1. TaNbFe (I4mm, tetragonal): r2SCAN main component V_zz of the EFG tensor at Ta 3.83 ×10²¹ V/m², η_Q(Ta) 0.00, absolute value of eQV_zz/h at the tantalum nucleus 294 MHz, highest zero-field quadrupole resonance frequency of the Ta nuclei 63.0 MHz, main component V_zz of the EFG tensor at Nb 0.79 ×10²¹ V/m², η_Q(Nb) 0.00
2. Rb2ICl (R-3m, rhombohedral): r2SCAN+rVV10 main component V_zz of the EFG tensor at Rb 0.28 ×10²¹ V/m², η_Q(Rb) 0.00, absolute value of eQV_zz/h at the rubidium nucleus 0.905 MHz, highest zero-field quadrupole resonance frequency of the Rb nuclei 0.452 MHz, main component V_zz of the EFG tensor at I 4.42 ×10²¹ V/m², η_Q(I) 0.00
3. LaMgAuGa2 (Imm2, orthorhombic): r2SCAN main component V_zz of the EFG tensor at La 9.67 ×10²¹ V/m², η_Q(La) 0.14, absolute value of eQV_zz/h at the lanthanum nucleus 48.2 MHz, highest zero-field quadrupole resonance frequency of the La nuclei 10.3 MHz, main component V_zz of the EFG tensor at Mg -1.13 ×10²¹ V/m², η_Q(Mg) 0.58
4. Tl2CrU2S6 (C2/m): r2SCAN+rVV10 main component V_zz of the EFG tensor at Tl -9.00 ×10²¹ V/m², η_Q(Tl) 0.08, main component V_zz of the EFG tensor at Cr -2.29 ×10²¹ V/m², η_Q(Cr) 0.10, absolute value of eQV_zz/h at the chromium nucleus 8.29 MHz, highest zero-field quadrupole resonance frequency of the Cr nuclei 4.15 MHz
5. K2Y2TeS6 (C2/m, monoclinic): r2SCAN+rVV10 main component V_zz of the EFG tensor at K -1.78 ×10²¹ V/m², η_Q(K) 0.04, absolute value of eQV_zz/h at the potassium nucleus 2.59 MHz, highest zero-field quadrupole resonance frequency of the K nuclei 1.30 MHz, main component V_zz of the EFG tensor at Y 2.67 ×10²¹ V/m², η_Q(Y) 0.11
6. SrTiRhP2 (I-4m2): r2SCAN main component V_zz of the EFG tensor at Sr -3.10 ×10²¹ V/m², η_Q(Sr) 0.00, absolute value of eQV_zz/h at the strontium nucleus 22.8 MHz, highest zero-field quadrupole resonance frequency of the Sr nuclei 3.80 MHz, main component V_zz of the EFG tensor at Ti 4.10 ×10²¹ V/m², η_Q(Ti) 0.00
7. Co2O3 (R-3, rhombohedral): r2SCAN+U main component V_zz of the EFG tensor at O 4.32 ×10²¹ V/m², η_Q(O) 0.46, absolute value of eQV_zz/h at the oxygen nucleus 2.67 MHz, highest zero-field quadrupole resonance frequency of the O nuclei 0.773 MHz
8. MnAu4Al2 (I4/mmm, tetragonal): r2SCAN main component V_zz of the EFG tensor at Mn 0.73 ×10²¹ V/m², η_Q(Mn) 0.00, absolute value of eQV_zz/h at the manganese nucleus 5.81 MHz, highest zero-field quadrupole resonance frequency of the Mn nuclei 1.74 MHz, main component V_zz of the EFG tensor at Al 0.71 ×10²¹ V/m², η_Q(Al) 0.46
9. Rb2InTiI6 (P-1, triclinic): r2SCAN+U+rVV10 main component V_zz of the EFG tensor at Rb -1.32 ×10²¹ V/m², η_Q(Rb) 0.71, absolute value of eQV_zz/h at the rubidium nucleus 4.27 MHz, highest zero-field quadrupole resonance frequency of the Rb nuclei 2.31 MHz, main component V_zz of the EFG tensor at In -1.35 ×10²¹ V/m², η_Q(In) 0.90
10. Ag2InGa (R-3m, rhombohedral): r2SCAN main component V_zz of the EFG tensor at Ga -6.15 ×10²¹ V/m², η_Q(Ga) 0.00, absolute value of eQV_zz/h at the gallium nucleus 25.4 MHz, highest zero-field quadrupole resonance frequency of the Ga nuclei 12.7 MHz
11. ScRuP (P-62m): r2SCAN main component V_zz of the EFG tensor at Sc -1.29 ×10²¹ V/m², η_Q(Sc) 0.79, absolute value of eQV_zz/h at the scandium nucleus 6.88 MHz, highest zero-field quadrupole resonance frequency of the Sc nuclei 1.38 MHz, main component V_zz of the EFG tensor at Ru -1.44 ×10²¹ V/m², η_Q(Ru) 0.11
12. C12H22CoN4O6 (P-1, triclinic): r2SCAN+rVV10 main component V_zz of the EFG tensor at Co 11.8 ×10²¹ V/m², η_Q(Co) 0.64, absolute value of eQV_zz/h at the cobalt nucleus 120 MHz, highest zero-field quadrupole resonance frequency of the Co nuclei 24.6 MHz